Simulation summary

formula	space group	system	theory	remark	result
BaSrTcO4	I4mm	-	hybrid DFT (HSE06)	-	calculated band gap 2.85 eV
V5Ga3O	P63/mcm	-	DFT (r2SCAN)	-	net magnetization 0.00 Bohr magnetons per atom
Zr2CTe	R3m	-	DFT (r2SCAN)	-	⟨q_Bader⟩(Zr) 1.66 e; ⟨q_Bader⟩(C) -2.20 e; ⟨q_Bader⟩(Te) -1.12 e
delafossite CuScO2	R-3m	scandium-on-copper antisite defect	r²SCAN with HSE06 band edges	-	number of unpaired electrons (q = +2) 0.00; number of unpaired electrons (q = +1) 1; number of unpaired electrons (q = 0) 0.00; number of unpaired electrons (q = -1) 1; number of unpaired electrons (q = -2) 0.00
BaTiTeO6	P312	missing oxygen atom	the study of a defect in HSE06 (with r²SCAN's lattice and size correction)	-	donor ionisation energy EC − ED calculated with HSE06 1.83 eV; ΔE between deepest V_anion level and nearest band edge (HSE06) 1.83 eV
P63/mmc Li3P(10-11) on P21/c HfO2(10-1)	-	-	r²SCAN+rVV10	-	ideal work of separation (W_sep) 1.88 J/m²; shortest distance across the interface 1.80 Å; dipole-induced potential shift at the interface -1.09 eV
LiVS2	R3m	temperature: 300	DFT (r2SCAN)	without scattering by spins	largest eigenvalue of κ_lat (r2SCAN, phonon BTE, T = 300 K) 14.36 W/m·K; directionally averaged lattice thermal conductivity κl at 300 K for a monoisotopic composition (Peierls–Boltzmann equation, r2SCAN) 10.58 W/m·K; κph,a (300 K, r2SCAN BTE) 14.36 W/m·K; lattice thermal cond. κ_latt ∥ b (T = 300 K, r2SCAN, Boltzmann eq.) 14.36 W/m·K; c-axis phonon thermal conductivity κph at T = 300 K (Boltzmann transport equation, r²SCAN meta-GGA) 2.58 W/m·K
PtNi3Al4	Cmmm	-	r²SCAN-L	-	volume 12.5 A^3/atom
Co2TiAl	P4/mmm	-	DFT (r2SCAN)	-	lowest optical phonon frequency at Γ (imaginary shown as negative) 198.3 1/cm
Na3PuO4	Cmmm	-	r²SCAN+U	-	net magnetization 0.00 Bohr magnetons per atom
Y5InAl2	I4/mcm	-	DFT (r2SCAN)	-	bulk resistivity times mean free path along the axis where the product is largest 75.0 ×10⁻¹⁶ Ω m²; charge-current spin polarization Pj 15 %
Y2Mn3CoPb4	P-4m2	-	TM	not the ground state; doubtful	net magnetization 0.45 Bohr magnetons per atom
Bi3AsSe6	R3m	-	HSEsol	-	calculated band gap 0.49 eV
GaSb/Al0.375Ga0.625As0.4375Sb0.5625 on GaSb(001)	-	-	HSE06 + spin-orbit coupling	-	conduction-band edge of Al0.375Ga0.625As0.4375Sb0.5625 above that of GaSb -0.050 eV; valence-band edge of GaSb above that of Al0.375Ga0.625As0.4375Sb0.5625 0.259 eV; calculated band gap Eg of GaSb 0.589 eV; calculated band gap Eg of Al0.375Ga0.625As0.4375Sb0.5625 0.797 eV
C15H16BrNO4	P21	-	r²SCAN+rVV10	-	zz component of the N electric-field-gradient tensor in its principal axis system -6.24 ×10²¹ V/m²; EFG asymmetry parameter η at the N site 0.25; N NQCC (absolute value) 3.08 MHz; frequency of the uppermost N NQR line 2.51 MHz; zz component of the Br electric-field-gradient tensor in its principal axis system 75.2 ×10²¹ V/m²; EFG asymmetry parameter η at the Br site 0.09
Co2PtTe6 (11-20)	P-31m	slab thickness = 6.7 Å	hybrid DFT (HSE06)	-	workfunction 5.25 eV
CsV(SO4)2	P-3	-	r²SCAN+U	-	modulus of rigidity (G) 23.1 GPa; elastic modulus 55.0 GPa; Poisson's ratio 0.19; density 3.40 g/cc; bulk modulus of elasticity 28.7 GPa; universal anisotropy 0.76
BiCuIn4Se8	R3m	-	r²SCAN+rVV10	-	Im ε_inter at ħω = 3 eV 8.8; Im ε_inter at ħω = 5 eV 9.4
Ni3Se4	R-3m	-	r²SCAN+rVV10	-	⟨q_Bader⟩(Ni) 0.32 e; ⟨q_Bader⟩(Se) -0.24 e
NbPt2	Immm	-	PBEsol + spin-orbit coupling	-	critical temperature Tc (Coulomb pseudopotential μ* = 0.10) 0.68 K; critical temperature Tc (Coulomb pseudopotential μ* = 0.16) 0.00 K
Ni4Au2Sn7	C2/m	-	DFT (r2SCAN)	-	second-order elastic constant C46 0.7 GPa
Zn3SnHg2S6	P1	-	hybrid DFT (HSE06)	-	density 5.297 g/cc; mean NN distance 2.416 Å; cell parameter a 6.726 Å; unit-cell edge length b 6.974 Å; c 6.994 Å; average nearest-neighbor distance at the 4-coordinate Sn site 2.783 Å
LaHgGa	P63/mmc	-	PET-OMAD-S (machine-learned potential)	-	formation energy per atom -0.61 eV per atom
ThGa2	I41/amd	-	HSE06 + spin-orbit coupling	-	intrinsic electrical conductivity in the a direction divided by the relaxation time at 300 K 11 ×10¹⁸ per Ω m s; intrinsic electrical conductivity in the a direction divided by the relaxation time at 600 K 32 ×10¹⁸ per Ω m s; intrinsic electrical conductivity in the a direction divided by the relaxation time at 900 K 60 ×10¹⁸ per Ω m s; undoped electrical conductivity over relaxation time along the c axis at 300 K 7.8 ×10¹⁸ per Ω m s; undoped electrical conductivity over relaxation time along the c axis at 600 K 23 ×10¹⁸ per Ω m s; undoped electrical conductivity over relaxation time along the c axis at 900 K 45 ×10¹⁸ per Ω m s
MnAl	P4/nmm	-	DFT (r2SCAN)	-	CIE L* 78; colour parameter a* 3; CIELAB b* 4; chroma in the CIE L*a*b* colour space 5
amorphous Si3N4	-	Cl on N's site	hybrid DFT (HSE06)	this method missed its lab check in oxides; a learned potential made the glass	standard deviation over sites of the vertical charge transition level above the VBM, charge +1 to 0 0.84 eV
Hg2(AsO4)F	C2/c	S on F's site, in equilibrium with the phases into which the crystal would decompose	r²SCAN with HSE06 band edges	further charges may be stable	energy of defect formation with the Fermi level at the gap centre 5.62 eV
Mg3Ir	P63cm	-	DFT (r2SCAN)	-	unscreened Drude plasma energy 4.51 eV; localized surface plasmon resonance quality factor −ε1/ε2 at 633 nm 0.19; solar absorptance of an opaque sample 36 %; T_lum (film thickness 10 nm) 26 %; average interband contribution to Im(ε) in the 800–2500 nm range 35
YRh5 (11-20)	P6/mmm	-	DFT (r2SCAN)	-	workfunction 4.28 eV
CoSn(SO4)2	P-1	-	r²SCAN+U	-	splitting between the top valence band and the next same-spin band 0.21 eV
BaBi6O4(PO4)4	P-1	electrons as charge carriers	r²SCAN + spin-orbit coupling	-	maximum PF/τ at 300 K 9.9 ×10¹⁰ W/(m K² s); maximum PF/τ at 600 K 11 ×10¹⁰ W/(m K² s); maximum PF/τ at 900 K 10 ×10¹⁰ W/(m K² s)
Mg3Ta2O8	Cmce	temperature: 300 K	DFT (r2SCAN)	-	a-axis lattice thermal conductivity 9.1 W/m·K; lattice thermal conductivity κl in the b direction 7.0 W/m·K; κL along c 9.0 W/m·K